Simulation summary

When Ag2MnBr6 [Pnnm, #58] is calculated with r2SCAN+U+rVV10, the 4d orbital population per Ag atom (occupied states) is 9.7, the normalized first moment of the occupied Ag 4d projected density of states about EF is -3.35 eV, the 3d orbital population per Mn atom (occupied states) is 5.2, the normalized first moment of the occupied Mn 3d projected density of states about EF is -3.71 eV, the 4p orbital population per Br atom (occupied states) is 5.4 and the normalized first moment of the occupied Br 4p projected density of states about EF is -2.36 eV.
When Hg2CdF6 [P42/mnm, #136] is calculated with r2SCAN, the 5d orbital population per Hg atom (occupied states) is 9.9, the band center ε_5d − E_VBM of occupied Hg states is -3.85 eV, the 4d orbital population per Cd atom (occupied states) is 9.9, the band center ε_4d − E_VBM of occupied Cd states is -5.49 eV, the 2p orbital population per F atom (occupied states) is 5.7 and the band center ε_2p − E_VBM of occupied F states is -2.64 eV.
When CdFe3(CO3)4 [P1, #1] is calculated with r2SCAN+U, the 2p orbital population per O atom (occupied states) is 4.9 and the band center ε_2p − E_VBM of occupied O states is -5.03 eV.
When C8H4O6U [C2/c] is calculated with r2SCAN+rVV10, the 6d orbital population per U atom (occupied states) is 1.7, the band center ε_6d − E_VBM of occupied U states is -3.87 eV, the 5f orbital population per U atom (occupied states) is 2.6, the band center ε_5f − E_VBM of occupied U states is -1.98 eV, the 1s orbital population per H atom (occupied states) is 0.7 and the band center ε_1s − E_VBM of occupied H states is -5.13 eV.
When Ag4Zn2Al5 [C2/m] is calculated with r2SCAN, the 4d orbital population per Ag atom (occupied states) is 9.8, the normalized first moment of the occupied Ag 4d projected density of states about EF is -6.10 eV, the 3d orbital population per Zn atom (occupied states) is 10, the normalized first moment of the occupied Zn 3d projected density of states about EF is -8.17 eV, the 3p orbital population per Al atom (occupied states) is 2.5 and the normalized first moment of the occupied Al 3p projected density of states about EF is -4.14 eV.
We ran r2SCAN on Ag2GaAl [Pmm2, #25] and found that its 4d orbital population per Ag atom (occupied states) is 9.8, its normalized first moment of the occupied Ag 4d projected density of states about EF is -5.61 eV, its 4s orbital population per Ga atom (occupied states) is 1.3, its normalized first moment of the occupied Ga 4s projected density of states about EF is -6.20 eV, its 4p orbital population per Ga atom (occupied states) is 2.3 and its normalized first moment of the occupied Ga 4p projected density of states about EF is -4.11 eV.
When C12H8AgF3N2O4S [P-1] is calculated with r2SCAN+rVV10, the 2p orbital population per F atom (occupied states) is 5.1 and the band center ε_2p − E_VBM of occupied F states is -6.74 eV.
When Y3SeS2 [P-3m1, #164] is calculated with r2SCAN, the 4d orbital population per Y atom (occupied states) is 2.2, the 4p orbital population per Se atom (occupied states) is 4.6, the normalized first moment of the occupied Se 4p projected density of states about EF is -5.17 eV, the 3p orbital population per S atom (occupied states) is 4.6 and the normalized first moment of the occupied S 3p projected density of states about EF is -5.65 eV.
We ran r2SCAN on La6CO5 [C2/m] and found that its 5d orbital population per La atom (occupied states) is 1.7, its normalized first moment of the occupied La 5d projected density of states about EF is -3.09 eV, its 4f orbital population per La atom (occupied states) is 0.2, its normalized first moment of the occupied La 4f projected density of states about EF is -2.92 eV, its 2p orbital population per C atom (occupied states) is 3.0 and its normalized first moment of the occupied C 2p projected density of states about EF is -1.88 eV.
We ran r2SCAN on Mo6Fe3NiN2 [P21, #4] and found that its 2p orbital population per N atom (occupied states) is 4.0 and its normalized first moment of the occupied N 2p projected density of states about EF is -6.59 eV.
When KPuIrO6 [Imma, #74] is calculated with r2SCAN+U, the 5d orbital population per Ir atom (occupied states) is 6.2, the normalized first moment of the occupied Ir 5d projected density of states about EF is -4.61 eV, the 2p orbital population per O atom (occupied states) is 4.6 and the normalized first moment of the occupied O 2p projected density of states about EF is -3.52 eV.
We ran r2SCAN on Sc4AgIn [C2/m, #12] and found that its 5p orbital population per In atom (occupied states) is 2.8 and its normalized first moment of the occupied In 5p projected density of states about EF is -2.16 eV.
We ran r2SCAN+rVV10 on C13H12N2O2 [Cc, #9] and found that its 2p orbital population per N atom (occupied states) is 3.3 and its band center ε_2p − E_VBM of occupied N states is -4.58 eV.
We ran r2SCAN on TiCoB [P-62m] and found that its 3d orbital population per Ti atom (occupied states) is 2.8, its normalized first moment of the occupied Ti 3d projected density of states about EF is -2.65 eV, its 3d orbital population per Co atom (occupied states) is 7.8, its normalized first moment of the occupied Co 3d projected density of states about EF is -2.46 eV, its 2p orbital population per B atom (occupied states) is 2.8 and its normalized first moment of the occupied B 2p projected density of states about EF is -3.53 eV.
When Ca2CrWO6 [P-1, #2] is calculated with r2SCAN+U, the 3d orbital population per Cr atom (occupied states) is 4.1, the band center ε_3d − E_VBM of occupied Cr states is -3.80 eV, the 5d orbital population per W atom (occupied states) is 3.3, the band center ε_5d − E_VBM of occupied W states is -5.83 eV, the 2p orbital population per O atom (occupied states) is 5.1 and the band center ε_2p − E_VBM of occupied O states is -4.83 eV.
We ran r2SCAN on BaSn2 [Fd-3m] and found that its 5p orbital population per Ba atom (occupied states) is 6.0, its normalized first moment of the occupied Ba 5p projected density of states about EF is -14.34 eV, its 5s orbital population per Sn atom (occupied states) is 1.7, its normalized first moment of the occupied Sn 5s projected density of states about EF is -6.90 eV, its 5p orbital population per Sn atom (occupied states) is 2.9 and its normalized first moment of the occupied Sn 5p projected density of states about EF is -2.60 eV.
When La2PdAu3Zn4 [P-4m2, #115] is calculated with r2SCAN, the 5d orbital population per Au atom (occupied states) is 9.7, the normalized first moment of the occupied Au 5d projected density of states about EF is -5.01 eV, the 3d orbital population per Zn atom (occupied states) is 10 and the normalized first moment of the occupied Zn 3d projected density of states about EF is -7.45 eV.
We ran r2SCAN on RhInSn [I4/mmm, #139] and found that its 5s orbital population per Sn atom (occupied states) is 1.3, its normalized first moment of the occupied Sn 5s projected density of states about EF is -7.75 eV, its 5p orbital population per Sn atom (occupied states) is 2.4 and its normalized first moment of the occupied Sn 5p projected density of states about EF is -3.52 eV.
When YRu4P2 [P42/mnm, #136] is calculated with r2SCAN, the 4d orbital population per Y atom (occupied states) is 2.2, the normalized first moment of the occupied Y 4d projected density of states about EF is -3.08 eV, the 4d orbital population per Ru atom (occupied states) is 7.2, the normalized first moment of the occupied Ru 4d projected density of states about EF is -3.06 eV, the 3p orbital population per P atom (occupied states) is 3.4 and the normalized first moment of the occupied P 3p projected density of states about EF is -5.29 eV.
We ran r2SCAN+U on Co2Ti3V(PO4)6 [P1, #1] and found that its 3p orbital population per P atom (occupied states) is 1.0, its band center ε_3p − E_VBM of occupied P states is -7.63 eV, its 2p orbital population per O atom (occupied states) is 5.0 and its band center ε_2p − E_VBM of occupied O states is -5.38 eV.
When Ba5Ga2Al3Pb [P-6m2, #187] is calculated with r2SCAN, the 3p orbital population per Al atom (occupied states) is 2.5, the normalized first moment of the occupied Al 3p projected density of states about EF is -2.51 eV, the 6s orbital population per Pb atom (occupied states) is 1.8, the normalized first moment of the occupied Pb 6s projected density of states about EF is -7.66 eV, the 6p orbital population per Pb atom (occupied states) is 4.3 and the normalized first moment of the occupied Pb 6p projected density of states about EF is -0.83 eV.
We ran r2SCAN on NdPdSb [P63/mmc, #194] and found that its 5p orbital population per Sb atom (occupied states) is 3.8 and its normalized first moment of the occupied Sb 5p projected density of states about EF is -3.30 eV.
We ran r2SCAN on Na3NiH5 [Cmcm] and found that its 3d orbital population per Ni atom (occupied states) is 8.9, its band center ε_3d − E_VBM of occupied Ni states is -2.19 eV, its 1s orbital population per H atom (occupied states) is 1.4 and its band center ε_1s − E_VBM of occupied H states is -4.32 eV.
We ran r2SCAN+rVV10 on K3CeY2S6 [C2/m, #12] and found that its 3p orbital population per K atom (occupied states) is 6.0, its band center ε_3p − E_VBM of occupied K states is -14.57 eV, its 5d orbital population per Ce atom (occupied states) is 1.7, its 4f orbital population per Ce atom (occupied states) is 1.2, its band center ε_4f − E_VBM of occupied Ce states is -0.30 eV and its 4d orbital population per Y atom (occupied states) is 1.7.